Simulation summary

- O$_2$Sb$_2$Se (I4/mmm): DFT-PBEsol conventional cell volume 165.2 Å³, number of formula units Z 2
- HfSi$_2$TaW$_2$ (Fmm2): DFT-r2SCAN conventional cell volume (Z = 4) 374.7 Å³
- Au2CdSiS3Te (Cm): CAM-B3LYP conventional cell volume 403.2 Å³, number of formula units Z 2
- As$_3$Mg$_2$PPbSn (P1): LAK conventional cell volume 229.3 Å³, number of formula units Z 1
- ilmenite-type MgO$_3$Sn (R$\bar{3}$): DFT-HSE06 conventional cell volume (hexagonal axes) 337.6 Å³, number of atoms in the cell 30
- AsBaMg$_2$Sb (P3m1): PBEsol+D3 conventional cell volume (5 atoms) 141.5 Å³
- Lu2WO6 (P321): DFT-r2SCAN conventional cell volume 350.5 Å³, number of atoms in the cell 27, volume per atom 12.98 Å³
- BaN2 (C2/c): DFT-HSE06 conventional cell volume 222.2 Å³, number of formula units Z 4, volume per atom 18.52 Å³